Calculations on LuRuB2 (Pnma) (face: (1 0 1), rich: B) with r2SCAN yield a (101) surface energy γ for the lowest-energy termination at the boron-rich limit of 1.89 J m⁻² and a work function of the energetically preferred (101) termination in the boron-rich limit of 3.37 eV.